At the PBEsol+DMFT level, Ir2Nb3Zr3 [Pmm2] (at the lattice parameters of Ti3Nb3Ir2) shows an electronic heat capacity coefficient γ of 14.168 mJ/(mol K²). According to PBEsol+DMFT, Ir2V [I4_1/amd] has an electronic heat capacity coefficient γ of 9.489 mJ/(mol K²).